{"compound": "chalcopyrite-type BeSiP₂", "method": "r2SCAN", "lattice thermal conductivity along the most conductive direction at room temperature (BTE, r2SCAN) [W m-1 K-1]": 131.02}
{"compound": "CuAu2F8", "space_group": "P-1", "method": "r2SCAN+rVV10", "electron effective mass me* at 13° to [10−1] [m_0]": 1.7, "electron effective mass me* at 10° to [1−11] [m_0]": 5.0, "electron effective mass me* (19° off the b-axis) [m_0]": 9.4}
{"compound": "CaZnAsCl", "space_group": "R-3m", "system": "two-dimensional structure, 1 layer", "method": "PET-OMAD-S+D3(BJ) (machine-learned potential)", "cleavage energy [J m-2]": 0.4}
{"compound": "Ba₄CuN₃", "space_group": "P2/m", "method": "r2SCAN", "maximum local magnetic moment [μB]": 0.23, "saturation magnetization [T]": 0.01, "unsigned degree of spin polarisation at EF [%]": 12, "FM stabilisation energy against the most favourable competing order [meV per magnetic atom]": -51}
{"compound": "α-AgGaO2", "space_group": "R-3m", "system": "-2% uniaxial strain along [0001]", "method": "PBEsol", "lowest ω_opt(Γ) (< 0 if imaginary) [cm^-1]": 83.34, "lattice thermal conductivity at room temperature, averaged over x, y and z [W m-1 K-1]": 25.01, "lattice thermal conductivity perpendicular to the c axis at room temperature [W m-1 K-1]": 21.00, "lattice thermal conductivity parallel to c (300 K) [W m-1 K-1]": 33.03, "isotropic average of the lattice thermal conductivity tensor at room temperature in the absence of isotopic disorder [W m-1 K-1]": 25.38}
{"compound": "MnGeN₂", "space_group": "Pna2₁", "method": "r2SCAN and HSE06", "C44 [GPa]": 70.9, "C55 [GPa]": 63.7, "C66 [GPa]": 76.9}
{"compound": "orthorhombic SiP", "space_group": "Cmc21", "system": "P vacancy, site 4a at 0 0.11 0.35", "method": "r2SCAN+rVV10 with HSE06 band edges", "ε(0/+) − Ev [eV]": 0.22, "Ec − ε(0/+) [eV]": 1.65, "ε(-/0) − Ev [eV]": 0.73, "Ec − ε(-/0) [eV]": 1.14}
{"compound": "YMg₂Cr₃S₈", "space_group": "R-3m", "system": "at 600 K", "method": "r2SCAN", "phonon thermal conductivity [W m-1 K-1]": 5.4, "kL (no isotope scattering) [W m-1 K-1]": 5.4, "lattice thermal conductivity κL for 100 nm grains [W m-1 K-1]": 3.5, "phononic thermal diffusivity [mm²/s]": 2.7, "constant-volume volumetric heat capacity ρc_v [MJ/(m³ K)]": 1.99, "mode-heat-capacity-weighted average anharmonic linewidth as a percentage of frequency": 1.7}
{"compound": "Cu4AlS4", "space_group": "I-42m", "method": "r2SCAN", "400–700 nm absorption cross section per volume of a sphere in water in the small-particle limit [μm²/μm³]": 2.9, "700–1350 nm absorption cross section per volume of a sphere in water in the small-particle limit [μm²/μm³]": 18}
{"compound": "CrSnSbO₆", "space_group": "P-31c", "method": "r2SCAN+U shifted to the HSE06 gap", "photon energy at which the direct absorption coefficient reaches 1 μm⁻¹ [eV]": 3.90, "computed optical absorption onset relative to Eg [eV]": 1.03, "photon energy at which the direct absorption coefficient reaches 10 μm⁻¹ [eV]": 4.72, "direct contribution to the absorption coefficient at 589 nm [per μm]": 0.00, "ideal solar conversion efficiency of a 0.5 micron thick PV cell without phonon-assisted absorption [%]": 0.6}
{"compound": "tetragonal Ca₄Bi₂O(001) with a hexagonal Be(0001) overlayer", "method": "r2SCAN+rVV10 with HSE06 band edges", "remark": "this method failed a lab check: a barrier's change between two metals on one substrate", "electron injection barrier [eV]": 0.765, "hole injection barrier [eV]": 0.158}
{"compound": "ZnAlON", "space_group": "Pca2₁", "method": "r2SCAN", "electron Fröhlich parameter αe": 0.927, "electron polaron binding energy [meV]": 64, "polaronic electron mass [m_0]": 0.33, "effective LO phonon energy ħω_LO [meV]": 69}